| crystal | space group | functional | result |
|---|---|---|---|
| trigonal NiRuF₆ | P312 | DFT-PBEsol | conventional cell volume 91.39 Å³; number of atoms in the cell 8; volume per atom 11.42 Å³ |
| orthorhombic W₃O₅S₄ | Amm2 | rev-vdW-DF2 | cell volume V (Z = 2) 501.5 Å³ |
| orthorhombic CaTe₂ | Pnnm | r²SCAN+rVV10 | conventional cell volume (6 atoms) 218.6 Å³ |
| trigonal Bi₂SbTe₃ | P3̄m1 | DFT (r2SCAN) | volume of the unit cell (12 atoms) 423.4 Å³ |
| tetragonal Y₂ZnAl | P4/mmm | DFT (r2SCAN) | cell volume 92.13 Å³; number of formula units Z 1; volume per atom 23.03 Å³ |
| trigonal W₃TiC₂Si₂ | P3m1 | PET-OMat-S (machine-learned potential) | unit cell volume (8 atoms) 103.2 Å³ |
| monoclinic Rh₂AuZn₈ | C2/m | DFT (r2SCAN) | unit-cell volume 312.4 Å³; number of atoms in the cell 22 |
| CoNiCd2 | P4/mmm | DFT-PBEsol | cell volume V 56.97 Å³; number of atoms in the cell 4 |
| cubic CaLi₂Ga | Fm3̄m | optB86b-vdW | unit-cell volume 313.0 Å³; number of atoms in the cell 16; volume per atom 19.56 Å³ |
| TiMoSeS | P3m1 | DFT (r2SCAN) | unit cell volume (4 atoms) 62.82 Å³ |
| monoclinic MoMn₂P₁₂ | C2/c | DFT (r2SCAN) | cell volume (60 atoms) 868.8 Å³; volume per atom 14.48 Å³ |
| cubic TiTaNbIr | F4̄3m | DFT (r2SCAN) | cell volume (Z = 4) 258.3 Å³ |
| cubic ordered AlAs₀.₂₅P₀.₇₅ | Pm3̄m | rSCAN | cell volume V 131.9 Å³; number of atoms in the cell 8; volume per atom 16.49 Å³ |
| orthorhombic GdNi₁₂B₆ | Cmc2₁ | DFT (r2SCAN) | cell volume V 757.0 Å³; number of formula units Z 4; volume per atom 9.960 Å³ |
| alpha-iron | - | SevenNet-0 (machine-learned potential) | unit-cell volume (2 atoms) 23.04 Å³ |
| pyrite-type silicon diphosphide | - | DFT (LDA) | volume of the conventional unit cell 181.7 Å³; number of formula units Z 4 |
| monoclinic MnFeCo₃PtNi₂ | P2/m | hybrid DFT (HSE06) | conventional cell volume (8 atoms) 100.1 Å³ |
| TaVO4 | Pmc21 | DFT-PBEsol | cell volume V 143.5 Å³; number of atoms in the cell 12 |
| tetragonal Pt₇Te | I4/mmm | r²SCAN+rVV10 | volume of the conventional unit cell 549.4 Å³; number of formula units Z 4 |
| tetragonal Mn₂WAl | P4/mmm | DFT (r2SCAN) | volume of the conventional unit cell (Z = 1) 54.32 Å³ |
| tetragonal HfZrSn₂As₂ | P4mm | optPBE-vdW | volume of the unit cell 132.9 Å³; number of formula units Z 1 |
| hexagonal lithium arsenide | P6₃/mmc | DFT (r2SCAN) | unit cell volume 127.5 Å³; number of formula units Z 2 |
| rhombohedral Y₃Mg₂CrS₈ | R3̄m | DFT (r2SCAN) | unit cell volume (hexagonal axes, Z = 3) 975.2 Å³ |
| tetragonal TiSi₅Mo₂Ru₄ | I4/mmm | rMS-RPBEl | conventional cell volume (24 atoms) 316.2 Å³ |